Q: What does r²SCAN give for tetragonal Ba2CuSr2 (P4/mmm)?
A: The average volume of barium atoms by Bader partitioning is 53.8 Å^3, the average volume of strontium atoms by Bader partitioning is 44.1 Å^3 and the average volume of copper atoms by Bader partitioning is 56.3 Å^3.

Q: What does HSE06 with spin–orbit coupling give for valence-band holes in kermesite (OS2Sb2)?
A: The peak τ-scaled power factor σS²/τ at room temperature is 6.1 ×10¹⁰ W/(m K² s), the peak τ-scaled power factor σS²/τ at 600 K is 11 ×10¹⁰ W/(m K² s) and the peak τ-scaled power factor σS²/τ at 900 K is 14 ×10¹⁰ W/(m K² s).

Task: estimate the DD-RSH-CAM with spin-orbit coupling result for Ruddlesden-Popper Ba2O4Zr.
Answer: calculated energy gap 5.9 eV

Task: estimate the r²SCAN result for monoclinic S3Se2TeY6 (C2/m).
Answer: unscreened free-carrier plasma energy ħω_p 3.22 eV, lowest of the three principal unscreened plasma energies 1.94 eV, lowest plasmon energy 17.08 eV, −ε′/ε″ (633 nm) 0.63, solar absorptivity of the opaque material 43 % and daylight transmission at 10 nm thickness 51 %

Task: estimate the PET-OMat-S (machine-learned potential) result for tetragonal KLiO4W (I-4) (remark: without LO-TO splitting).
Answer: highest phonon wavenumber at q = 0 (without LO–TO splitting) 894 cm-1

Q: What does r²SCAN give for Zr4Au3 (I4/mmm)?
A: The dNN(Zr–Au) is 2.85 angstrom.

Task: estimate the r²SCAN result for ScCuOTe (P4/nmm).
Answer: density 6.201 g/cc, average nearest-neighbor distance ⟨dNN⟩ 2.389 angstrom, a-axis lattice constant 3.802 angstrom, cell length c 9.343 angstrom and mean Te-site bond distance (CN = 4) 2.651 angstrom

Q: What does r²SCAN give for hexagonal CoGa3La3Si2 (P-62m)?
A: The La-site Vzz is 6.15 ×10²¹ V/m², the La-site field-gradient asymmetry parameter is 0.86, the absolute value of eQV_zz/h at the lanthanum nucleus is 30.7 MHz, the maximum lanthanum nuclear quadrupole resonance (NQR) frequency is 6.04 MHz, the Co-site Vzz is 6.32 ×10²¹ V/m² and the Co-site field-gradient asymmetry parameter is 0.00.

Q: What does r²SCAN+rVV10 give for a tetragonal CoLaSb2(100) slab (P4/nmm)?
A: The work function Φ is 3.7 eV.

Q: What does r²SCAN give for monoclinic Cu2Li3O4 (C2/m)?
A: The shear modulus is 41.6 GPa, the modulus of elasticity is 105 GPa, the Poisson's ratio is 0.26, the density is 4.04 g/cc, the bulk modulus under hydrostatic loading is 44.3 GPa and the Ranganathan–Ostoja-Starzewski anisotropy index is 4.7.

Task: estimate the r²SCAN result for fluorite CdF2 (Fm-3m).
Answer: mean Bader effective charge QB of Cd 1.53 e and mean Bader effective charge QB of F -0.77 e

Q: What does r²SCAN give for YRh2Si (Cmcm)?
A: The optical absorption per unit volume of a small spherical particle in water between 400 and 700 nm is 16 μm²/μm³ and the optical absorption per unit volume of a small spherical particle in water between 700 and 1350 nm is 4.3 μm²/μm³.